{"compound": "CoNiS2", "space_group": "No. 166", "method": "SCAN", "remark": "another spin order may be lower", "net magnetic moment [μB per formula unit]": 0.83}
{"compound": "L12 FePd3", "space_group": "Pm-3m", "method": "r²SCAN", "net magnetic moment [μB per formula unit]": 4.43}
{"compound": "GdN", "space_group": "No. 225", "method": "PBEsol", "net magnetic moment [μB per formula unit]": 7.00}
{"compound": "TaGaEu2O6", "space_group": "No. 14", "method": "PBE", "net magnetic moment [μB per formula unit]": 0.00}
{"compound": "Ga6CaAs6", "space_group": "No. 166", "method": "r²SCAN", "net magnetic moment [μB per formula unit]": 0.00}
{"compound": "Mn2BaO4", "space_group": "No. 11", "method": "r²SCAN", "net magnetic moment [μB per formula unit]": 0.00}
{"compound": "HfZrVS6", "space_group": "R3", "method": "vdW-DF", "remark": "another spin order may be lower", "net magnetic moment [μB per formula unit]": 1.00}
{"compound": "Al2InAs3", "space_group": "No. 9", "method": "r²SCANh", "net magnetic moment [μB per formula unit]": 0.00}
{"compound": "In4Te3S2", "space_group": "No. 12", "method": "r²SCAN+rVV10", "net magnetic moment [μB per formula unit]": 0.00}
{"compound": "TiMg2O4", "space_group": "No. 62", "method": "r²SCAN", "net magnetic moment [μB per formula unit]": 0.00}
{"compound": "Be2Fe3Si3", "space_group": "No. 123", "method": "PBEsol", "net magnetic moment [μB per formula unit]": 0.00}
{"compound": "ZnZr3C", "space_group": "No. 63", "method": "r²SCAN", "net magnetic moment [μB per formula unit]": 0.00}
{"compound": "Al6TaTi", "space_group": "No. 123", "method": "r²SCAN", "net magnetic moment [μB per formula unit]": 0.00}
{"compound": "Tl2Li2GeTe4", "space_group": "No. 42", "method": "HSEsol", "net magnetic moment [μB per formula unit]": 0.00}
{"compound": "NiPdGe", "space_group": "P4/nmm", "method": "PBE", "net magnetic moment [μB per formula unit]": 0.00}
{"compound": "AuCoCaP", "space_group": "No. 129", "method": "r²SCAN", "net magnetic moment [μB per formula unit]": 0.00}
{"compound": "VCl3", "space_group": "No. 167", "method": "r²SCAN", "net magnetic moment [μB per formula unit]": 2.0}
{"compound": "TlLiTe", "space_group": "No. 129", "method": "r²SCAN+rVV10", "net magnetic moment [μB per formula unit]": 0.00}
{"compound": "AlNa5O4", "space_group": "No. 15", "method": "PBE", "net magnetic moment [μB per formula unit]": 0.00}
{"compound": "OsGaSrO5", "space_group": "No. 15", "method": "r²SCAN", "net magnetic moment [μB per formula unit]": 0.00}
{"compound": "Ta2Sn2ZrGaLiO13", "space_group": "No. 4", "method": "HSE06", "net magnetic moment [μB per formula unit]": 0.00}
{"compound": "VOF2", "space_group": "No. 44", "method": "rev-vdW-DF2", "remark": "another spin order may be lower", "net magnetic moment [μB per formula unit]": 1.0}
{"compound": "CsRbCr2F6", "space_group": "P4/m", "method": "r²SCAN+U", "net magnetic moment [μB per formula unit]": 0.00}
{"compound": "CuAg3Co3Ir", "space_group": "No. 115", "method": "OFR2", "remark": "another spin order may be lower", "net magnetic moment [μB per formula unit]": 6.41}
{"compound": "FeBiO3", "space_group": "No. 161", "method": "PBEsol", "remark": "not the ground state", "net magnetic moment [μB per formula unit]": 3.18}
{"compound": "CrRb3Si2O7", "space_group": "No. 15", "method": "r²SCAN", "remark": "another spin order may be lower", "net magnetic moment [μB per formula unit]": 3.00}
{"compound": "Pd3IrY3", "space_group": "No. 148", "method": "r²SCAN", "net magnetic moment [μB per formula unit]": 0.00}
{"compound": "Ti5Ga4", "space_group": "P63/mcm", "method": "PBEsol", "net magnetic moment [μB per formula unit]": 0.00}
{"compound": "CuSi4P3", "space_group": "No. 25", "method": "r²SCAN", "net magnetic moment [μB per formula unit]": 0.00}
{"compound": "NbRb2O3F", "space_group": "No. 8", "method": "r²SCAN", "net magnetic moment [μB per formula unit]": 0.00}
{"compound": "EuTiO3(OH)", "space_group": "C2/m", "method": "r²SCAN", "remark": "the magnetic order is undecided", "net magnetic moment [μB per formula unit]": 6.00}
{"compound": "BiPbTe2Br", "space_group": "No. 160", "method": "r²SCAN+rVV10", "net magnetic moment [μB per formula unit]": 0.00}